Computed values

According to r2SCAN+rVV10, the β-YF3-type YF$_3$(010)/Ir(001) interface (remark: this method failed a lab check: a work of adhesion's change between two substrates) has a work of interfacial separation per unit area of 0.490 J/m², a work of adhesion (capped at twice the metal surface energy) of 0.495 J/m² and a contact angle θ of 149 degrees.